DFT results

At the r2SCAN+U level, orthorhombic strontium copper oxide Sr2Cu3O5 in Immm, No. 71 shows a cell volume V (Z = 2) of 248.2 Å³. According to MACE-MPA-0 (machine-learned potential), orthorhombic tantalum pentoxide (Ta2O5) in Pmmn, No. 59 (remark: doubtful) has a unit cell volume of 198.8 Å³, a number of atoms in the cell of 14 and a volume per atom of 14.20 Å³. According to DFT-r2SCAN, tetragonal Ta19Nb4Bi2 intermetallic in P4/mmm, No. 123 has a unit cell volume (Z = 1) of 483.8 Å³ and a volume per atom of 19.35 Å³. According to DFT-PBE, tetragonal PtBe2 intermetallic in I4/mmm, No. 139 has a cell volume (6 atoms) of 63.30 Å³. According to DFT-r2SCAN, L12 TiPt3 has a unit cell volume of 60.45 Å³ and a number of formula units Z of 1. At the DFT-r2SCAN level, rhombohedral Al5B2P2N5 in R3m, No. 160 shows a conventional cell volume (hexagonal axes) of 464.3 Å³ and a number of formula units Z of 3. At the DFT-r2SCAN level, tetragonal BaPt3Al4 intermetallic in P4/mmm, No. 123 shows a volume of the conventional unit cell (Z = 1) of 158.5 Å³ and a volume per atom of 19.81 Å³. According to DFT-r2SCAN, monoclinic SrIBrF in C2/m, No. 12 has a unit cell volume of 462.1 Å³ and a number of formula units Z of 4. At the DFT-PBEsol level, tetragonal potassium niobate (KNbO3) in P4mm, No. 99 shows a cell volume V of 63.96 Å³ and a number of formula units Z of 1. At the DFT-r2SCAN level, rhombohedral LiCu9Zn7Al2 intermetallic in R3m, No. 160 shows a cell volume V (hexagonal axes, 57 atoms) of 715.4 Å³. According to DFT-HSE06, tetragonal Pt2AuAl intermetallic in P4/mmm, No. 123 has a cell volume of 60.90 Å³ and a number of atoms in the cell of 4. At the DFT-r2SCAN level, triclinic lithium scandium zirconium oxide LiScZr15O31 in P1, No. 1 shows a cell volume V (48 atoms) of 566.9 Å³ and a volume per atom of 11.81 Å³. According to MACE-MPA-0 (machine-learned potential), Ba2Bi2O5 in Ima2 has a unit cell volume of 730.8 Å³ and a number of atoms in the cell of 36. According to DFT-r2SCAN, hexagonal germanium telluride (GeTe) in P6_3mc, No. 186 has a unit-cell volume of 160.8 Å³, a number of atoms in the cell of 4 and a volume per atom of 40.19 Å³. According to DFT-r2SCAN, Ca8Te3SeF8 in C2/m has a volume of the unit cell of 764.6 Å³ and a number of formula units Z of 2. According to PET-OMat-S (machine-learned potential), tetrataenite (NiFe) has a volume of the conventional unit cell (Z = 1) of 22.38 Å³. According to DFT (LDA), monoclinic In2Ga2AsP3 in Pm, No. 6 has a cell volume V (8 atoms) of 182.4 Å³ and a volume per atom of 22.80 Å³. According to PBE+U, tetragonal thallium cadmium vanadium fluoride TlCdVF6 in P4_2nm, No. 102 has a volume of the unit cell (Z = 2) of 305.5 Å³. At the PET-OMAD-S+D3(BJ) (machine-learned potential) level, rhombohedral In2SeS in R3m, No. 160 shows a cell volume V (hexagonal axes, 12 atoms) of 310.0 Å³. According to EAM (force field), cubic Ag3Al intermetallic in Fm-3m, No. 225 has a volume of the unit cell of 283.8 Å³ and a number of atoms in the cell of 16. According to DFT-PBE, orthorhombic yttrium niobium silicide YNbSi4 in Amm2, No. 38 has a cell volume (Z = 2) of 207.6 Å³. According to DFT-r2SCAN, Na5Li in P-62m has a volume of the unit cell (6 atoms) of 209.7 Å³. According to HSEsol, orthorhombic cesium lead bromide (CsPbBr3) in Cmcm, No. 63 has a unit cell volume of 815.6 Å³ and a number of atoms in the cell of 20. At the DFT-PBEsol level, TiNbPd2 in P4/mmm shows a volume of the conventional unit cell of 61.34 Å³ and a number of formula units Z of 1.